Calculated properties

* half-Heusler YbAuBi(331) surface: r²SCAN+rVV10 surface energy 0.97 J/m2
* CsTl2F3 (P21/m), (100) surface: r²SCAN+rVV10 surface energy 0.16 J/m2